First-principles data

| Compound | Space group | Case | Functional | Surface formation energy [J/m2] |
|---|---|---|---|---|
| Zr5Al3 (001) | I4/mcm, #140 | - | DFT (r2SCAN) | 1.8 |
| Sr3Sn2O5S2 (001) | I4/mmm, #139 | - | r2SCAN+rVV10 | 0.4 |
| Zr2Zn3 (100) | Fdd2, #43 | t_film = 9.3 Å | PET-OMAD-S (machine-learned potential) | 1.8 |
| YSc4O (150) | Cmcm, #63 | - | r2SCAN+rVV10 | 1.4 |